Computed values

crystal	symmetry	system	method	remark	result
ML PdSe₂ contacted by Sn(100)	-	-	r²SCAN+rVV10	-	unrelaxed interfacial cleavage energy 0.586 J m⁻²; sheet-to-surface distance 2.83 angstrom; WF of the contact 4.24 eV; vacuum level shift on adding the 2D layer 0.302 eV
SnSiO4	I-4m2	-	r²SCAN	-	CBM effective mass 0.33 mₑ
Na4NdPu3S8	R-3m	-	r²SCAN	-	valence-band effective DOS at 300 K 1.7e+21 cm^-3; E(VB) − E(VB−1) in the spin channel of the valence-band maximum 0.00 eV; E_VBM − E_VBM(opposite spin) 1.71 eV
CaMg₃Bi₃	R3̄, #148	-	r²SCAN+rVV10	-	average imaginary part of the interband relative permittivity (800–2500 nm) 8.7
Rb₂MnI₄	I4/mmm, #139	-	LDA	not the ground state	shear modulus (VRH average) 5.51 GPa; modulus of elasticity (Hill average) 15.00 GPa; C11 32.24 GPa; C12 6.20 GPa; C13 12.42 GPa; C33 35.97 GPa
TiO₂(101) [I4₁/amd]/Ta₃N₅(001) [Cmcm] heterojunction	-	-	r²SCAN+rVV10 with HSE06 band edges	-	valence band offset of TiO₂ with respect to Ta₃N₅ -1.58 eV; conduction band offset of TiO₂ with respect to Ta₃N₅ -0.22 eV
CaIrZnGa	Cmc2₁, #36	-	r²SCAN	-	elastic stiffness C11 131 GPa; elastic stiffness C12 33.3 GPa; elastic stiffness C13 79.7 GPa; elastic stiffness C22 80.8 GPa; elastic stiffness C23 25.5 GPa; elastic stiffness C33 91.3 GPa
CaZrIr₄Si₄	P4/mmm, #123	substitutional Bi impurity at the Si site (site 2 of 2), 1 in 16	r²SCAN+SOC	-	DOS near E_F (about ±0.4 eV) 0.289 states/eV per atom